With r²SCAN, we obtain for hexagonal La$_{3}$IrPd$_{2}$Sn$_{3}$ in #189 a cell volume (9 atoms) of 213.6 Å³.

With GGA-PBE, we obtain for MnFe3B4 in Pm a cell volume of 64.40 Å³ and a number of formula units Z of 1.

With HSE, we obtain for tetragonal ScAl$_{4}$P$_{5}$ in #82 a cell volume of 431.7 Å³ and a number of atoms in the cell of 20.

Calculations on monoclinic PtInSi$_{2}$ in #11 with r²SCAN yield a cell volume of 1522 Å³ and a number of atoms in the cell of 80.

With DFT-LDA, we obtain for cubic YAu$_{4}$In in #216 a cell volume (Z = 4) of 461.9 Å³ and a volume per atom of 19.25 Å³.

Calculations on KSnTe2 in I4/mcm with GGA-PBEsol yield a cell volume (16 atoms) of 528.6 Å³.

With r²SCAN, we obtain for CaCSbF in C2/m a cell volume of 337.6 Å³ and a number of atoms in the cell of 16.

With HSE06+D3(BJ), we obtain for hexagonal TiHfS$_{4}$ in #187 a cell volume of 118.6 Å³, a number of formula units Z of 1 and a volume per atom of 19.76 Å³.